Er3CuGa2Al3 (space group P-62m), (11-21) surface by r2SCAN meta-GGA → γ_surf 1.4 J/m²
B4Ho2NiO10 (space group P2_1/c), at 600 kelvin by r2SCAN+U → phonon frequency below which 50% of the heat is carried 66 1/cm, phonon frequency below which 90% of the heat is carried 509 1/cm
B2BaS6 (space group Cmce) by r2SCAN meta-GGA → rms displacement of S along the a axis at 298 K 0.113 Å, rms vibrational amplitude of S in the b direction at 298 K 0.111 Å, rms displacement of S along c at 298 K 0.125 Å
B4Ca2CoIr2Rh2 (space group Fmmm) by r2SCAN meta-GGA → abs. cross section per particle volume (small sphere in water, 400–700 nm) 16 μm²/μm³, abs. cross section per particle volume (small sphere in water, 700–1350 nm) 4.3 μm²/μm³
cubic ZnS(100) on top of orthorhombic Bi2GeO5(100) by r2SCAN+rVV10 with HSE06 band edges → valence-band offset (ZnS minus Bi2GeO5) 1.84 eV, conduction-band offset (ZnS minus Bi2GeO5) 1.71 eV
Bi3In2SbTe2 (space group P1) by DFT (PBEsol) → average volume per atom 31 Å^3/atom
Pd2OF2 (space group I41/amd), holes by r2SCAN + SOC (remark: The undoped crystal's own electrons and holes change the coefficient by 10 μV/K or more up to 10¹⁹ per cm³ at 900 K, and the second set's often at heavier doping and lower temperature too. Those values, of which some even have their sign reversed, hang on the gap, and on giving electrons and holes the same relaxation time. r2SCAN usually makes a gap too narrow. HSE06 gives these bands a gap of 2.87 eV; The holes are so heavy that they may hop rather than move in bands, which the calculation assumes) → Seebeck coefficient α for a doping density of 1e+18/cm³ at 900 K -235 uV/K, Seebeck coefficient α for a doping density of 1e+19/cm³ at 900 K 594 uV/K, Seebeck coefficient α for a doping density of 1e+20/cm³ at 900 K 499 uV/K, Seebeck coefficient α for a doping density of 1e+21/cm³ at 900 K 300 uV/K
C2O6P2Te2 (space group C2/c), pressure: 6 GPa by HSE06+D3 → crystal density 4.798 g/cm³, mean distance to the closest neighbouring atom 1.548 Å, mean distance between the tellurium site and the 2 closest atoms 2.030 Å